## Au4ZnGe (010) surface in Fddd, No. 70, film thickness 4.5 Å
r2SCAN results
work function Φ: 4.90 eV